Simulation summary

Crystal; Symmetry; Method; Result
Ra2Mg; I4/mmm; GGA-PBEsol; "ωln 7.0 meV; twice the first moment of the Eliashberg function α²F(ω) 34 meV²"
SrPtGe2As; I4mm; GGA-PBEsol; "ωln 14.8 meV; twice the first moment of the Eliashberg function α²F(ω) 93 meV²"
SrPdSi3; I4mm; GGA-PBEsol; "ωln 20.8 meV; λL (clean limit) 46 nm; superconducting coherence length in the clean limit 565 nm; spread of SC gap Δ(k) over the FS 47 %; twice the first moment of the Eliashberg function α²F(ω) 325 meV²"
NiCuAl3; P3m1; GGA-PBEsol; "ωln 25.7 meV; twice the first moment of the Eliashberg function α²F(ω) 130 meV²"